Simulation summary

[rev-vdW-DF2] AsBrCl4 [P-43m]: cell volume (Z = 1) = 205.2 Å³
[PBEsol] Cd3Be2Se4Te [No. 160]: cell volume (hexagonal axes, 30 atoms) = 736.5 Å³
[r²SCAN+rVV10] CuNbO3 [C2/m]: cell volume (Z = 8) = 530.8 Å³
[r²SCAN] BaCoRuAs2 [I-4m2]: cell volume (Z = 2) = 205.0 Å³
[r²SCAN+rVV10] KAl2(PO4)2F·4H2O [No. 32]: cell volume (Z = 2) = 491.9 Å³
[r²SCAN] MgBe2S3 [No. 9]: cell volume = 404.9 Å³, number of formula units Z = 4
[PBE] Mg2Fe21Ge6 [Fm-3m]: cell volume (116 atoms) = 1587 Å³
[r²SCAN] TiCoPtGa [No. 119]: cell volume (Z = 2) = 108.3 Å³
[HSE06+D3] Fe2O3 [No. 15]: cell volume (Z = 8) = 431.6 Å³
[r²SCAN] CuP3O9 [Cc]: cell volume (Z = 4) = 612.0 Å³
[LDA] CdZnSSe [No. 160]: cell volume (hexagonal axes, 12 atoms) = 276.3 Å³
[TPSS] ZnZrNi2 [No. 123]: cell volume = 55.44 Å³, number of atoms in the cell = 4
[r²SCAN+D3(BJ)] Bi3SbS2Se4 [No. 8]: cell volume (Z = 2) = 550.9 Å³
[r²SCAN+rVV10] Ti2Os2Be [I4/mmm]: cell volume (10 atoms) = 138.1 Å³
[r²SCAN] SrMg2As2O8 [R-3]: cell volume (hexagonal axes, 39 atoms) = 472.8 Å³, volume per atom = 12.12 Å³
[rigid-ion Morse (force field)] beta-quartz GeO2: cell volume = 153.8 Å³, number of formula units Z = 3
[r²SCAN+rVV10] KZrPS5 [No. 12]: cell volume (32 atoms) = 830.4 Å³
[PBE] Sr2HfSnO6 [No. 225] (remark: doubtful): cell volume (40 atoms) = 562.1 Å³
[r²SCAN] TbRuGa3 [No. 221]: cell volume = 260.9 Å³, number of atoms in the cell = 15
[r²SCAN] LaPdCd [No. 189]: cell volume = 215.2 Å³, number of formula units Z = 3, volume per atom = 23.91 Å³
[HSE06] Li3Mg2BiO6 [No. 12]: cell volume = 237.5 Å³, number of formula units Z = 2
[PET-OMat-S (machine-learned potential)] In2AlP3 [No. 156]: cell volume (Z = 1) = 146.7 Å³
[LDA] CaSnH4 [No. 187]: cell volume = 61.01 Å³, number of formula units Z = 1
[LDA] CdGa2SnO6 [No. 187]: cell volume = 123.2 Å³, number of formula units Z = 1, volume per atom = 12.32 Å³
[r²SCAN] Cu2CoTi3S8 [No. 166]: cell volume (hexagonal axes, Z = 3) = 724.1 Å³
[HSE06] CdHfF6 [No. 225]: cell volume = 607.4 Å³, number of formula units Z = 4
[r²SCAN+SOC] CuHgAl4 [No. 123]: cell volume (6 atoms) = 105.8 Å³, volume per atom = 17.63 Å³
[Hartree-Fock] WAs2 [No. 187]: cell volume (3 atoms) = 58.99 Å³, volume per atom = 19.66 Å³
[PBEsol] CoNiCu [C2/m]: cell volume (Z = 4) = 128.2 Å³
[vdW-DF2] Pt8Pd2ZnHg [No. 139]: cell volume = 422.4 Å³, number of formula units Z = 2
[r²SCAN] FeRh2In [No. 123]: cell volume = 59.79 Å³, number of formula units Z = 1, volume per atom = 14.95 Å³
[PBEsol] Ca2Pd [No. 139]: cell volume (Z = 2) = 164.0 Å³